First-principles data

At the PBEsol+DMFT level, TiCoNiCu (P4mm, tetragonal) shows an electronic heat capacity coefficient γ of 7.416 mJ/(mol K²).
According to r2SCAN, harmonic, TaVB3 (Cmcm, orthorhombic) has a ratio of the lowest phonon gap's upper edge to its lower (1 if there is no gap) by r2SCAN of 1.43, a zero-point energy by r2SCAN of 86.1 meV per atom, a vibrational entropy at 298 K by r2SCAN of 71.5 J/(mol K) and a harmonic heat capacity per volume at 298 K by r2SCAN of 2.983 MJ/(m³·K).
According to PET-OMat, harmonic, at constant volume, on a structure that the potential relaxed and DFT didn't, Sn2IrO6 (Pmn21) has a harmonic heat capacity at 298 K by a learned potential of 167.4 J/(mol K).
At the r²SCAN level, Nb2VFe5B2 (P4/mbm, tetragonal) shows an energy above hull of 170 meV/atom, a cohesive energy of 5.55 eV/atom, a states at Fermi level of 0.39 per eV per atom, an unenhanced Sommerfeld coefficient of 9.1 mJ/(mol K²) and a density of 8.10 g/cm³.